Computed values

Task: estimate the r²SCAN result for Mg1 Pb6 Pr1 in Fm-3m (remark: 4f moments left out).
Answer: net magnetic moment 0.00 μB per formula unit

Q: What does r²SCAN give for Cu3 H1 Ti2 Zr3 in P6_3/mcm?
A: The net magnetisation per formula unit is 0.00 μB.

Task: estimate the r2SCAN+SOC result for infinite-layer nickelate GdNiO2 (remark: another spin order may be lower).
Answer: net moment per formula unit 7.92 μB

Task: estimate the r2SCAN+rVV10 result for As4 Ba1 Re6 Ta16 in P4/mmm.
Answer: net magnetic moment 0.00 μB per formula unit